Simulation summary

According to r2SCAN+D3(BJ), 2H-tungsten disulphide (sheared by +2.25% between the [11-20] and [0001] axes) has a lowest optical phonon at the zone centre (negative if imaginary) of 24.42 cm⁻¹.
At the DFT (r2SCAN) level, TiFeCo2 [P4/mmm] shows a plasma frequency of 4.47 eV, a rms Fermi velocity of 4.03 ×10⁵ m/s, a resistivity times mean free path of 10.8 ×10⁻¹⁶ Ω m², a lowest plasma frequency of 3.93 eV, a highest plasma frequency of 4.72 eV and a resistivity times mean free path along best axis of 10.0 ×10⁻¹⁶ Ω m².